[r²SCAN+D3(BJ)] Mo1 S2 Te2 V1 (space group R3m): volume of the unit cell (hexagonal axes, Z = 3) = 386.3 Å³, volume per atom = 21.46 Å³
[PET-OMat-S (machine-learned potential)] Ba2ZrTiO6 (space group Amm2): volume of the unit cell = 289.8 Å³, number of atoms in the cell = 20
[HISS] Pt1 Ru1 (space group P4/mmm): volume of the unit cell = 28.01 Å³, number of formula units Z = 1
[r2SCAN meta-GGA] Nb5 Ta8 (space group P-1): unit cell volume = 234.4 Å³, number of formula units Z = 1
[HSE06 hybrid DFT] Mg1 Ru2 Ta1 (space group Fm-3m): unit cell volume (Z = 4) = 238.6 Å³, volume per atom = 14.91 Å³
[r2SCAN meta-GGA] Ge2 O7 Si2 (space group C2/c): volume of the conventional unit cell (Z = 4) = 666.2 Å³
[HSE12] Al1 Se1 Te3 Tl1 Zn1 (space group P1): volume of the unit cell = 218.2 Å³, number of atoms in the cell = 7
[HSE06 hybrid DFT] Hg1 S2 Se1 Zn2 (space group R3m): unit cell volume (hexagonal axes, 18 atoms) = 412.2 Å³, volume per atom = 22.90 Å³